r2SCAN+rVV10 predicts that F-43m GaSb(110) on I4/mcm RbN3(100), fit 2 has an ideal work of separation of 0.342 J/m2, a shortest distance across the interface of 2.14 Å and an interface dipole Δ of 1.97 eV. DFT-r2SCAN predicts that Y2Rh5InB2 [P4/mbm] has a lightness (L*) of 75, a redness (a*) of 0.00, a b* value of 4 and a colour coordinate C* (CIELAB) of 4. r2SCAN+rVV10 gives KBaCrS<sub>4</sub> [P2<sub>1</sub>/m, #11] an enthalpy of formation of -1.4 eV/atom. DFT-r2SCAN predicts that CsLa(SeO<sub>4</sub>)<sub>2</sub> [P-3, #147] has an electron effective mass of 0.78 mₑ. DFT-r2SCAN gives Sb substituting for Ge (site 3 of 4) in GeSiC [P1] (1 in 8) a D(E) averaged from about 0.4 eV below to about 0.4 eV above E<sub>F</sub> of 0.152 states/eV per atom. r2SCAN+U gives cobalt(II) metasilicate [Pbca, #61] a nearest-neighbour Si–O distance of 1.60 Å and a nearest-neighbour Co–O distance of 2.00 Å. DFT-r2SCAN predicts that Ce(AsO<sub>4</sub>)F [Pnma, #62] has a convex hull distance ΔE<sub>hull</sub> of 0.0 meV/atom, a cohesion energy of 5.31 eV/atom and a mass per unit volume of 4.80 g/cm^3. DFT-r2SCAN gives InGa<sub>2</sub> [I4/mmm, #139] (under uniaxial strain of +1% in the [100] direction) (remark: doubtful: the k-mesh, or the interpolation on it, may be too coarse) a D(E) averaged from about 0.2 eV below to about 0.2 eV above E<sub>F</sub> of 0.354 states/eV per atom, a mean Fermi speed of 12.35 10⁵ m/s, an E<sub>strain</sub> of 0.486 meV/atom and a uniaxial stress (tension positive) of 0.677 GPa. DFT-HSE06 predicts that Cl<sub>i</sub> diffusion in zinc monosulfide [F-43m, #216] (zinc-blende, +1 charge state) has a migration barrier for 3D percolation of 0.89 eV. DFT-r2SCAN predicts that ScPdZn [P-62m, #189] has an average volume per atom of 17 Å3/atom. DFT-r2SCAN predicts that FeCoAs<sub>4</sub> [P2/m, #10] (remark: the magnetic order is undecided) has a highest magnetic moment on any atom of 0.81 μB, a volume magnetization μ<sub>0M</sub> of 0.00 T, an abs(P(E<sub>F</sub>)) of 17 % and an energetic preference for ferromagnetism over the lowest-lying alternative ordering of -4 meV per magnetic atom. DFT-r2SCAN predicts that NiAuSe<sub>4</sub> [P2/m, #10] has a volume dependence of the magnetic moment, ∂ln m/∂ln V of 0.47 and a B of 38.4 GPa.